LuPS$_{4}$ [P2$_{1}$/c] / r2SCAN+rVV10 / layer-to-layer distance in the crystal 6.86 Å / shortest interlayer contact distance d$_{min}$ 3.61 Å
C$_{8}$H$_{7}$CoN$_{3}$O$_{2}$S$_{2}$ [P$\bar{1}$] / r2SCAN+rVV10 / layer-to-layer distance in the crystal 9.05 Å / shortest interlayer contact distance d$_{min}$ 2.50 Å
HgTe [Pnma] / r2SCAN+rVV10 / layer-to-layer distance in the crystal 4.60 Å / shortest interlayer contact distance d$_{min}$ 3.46 Å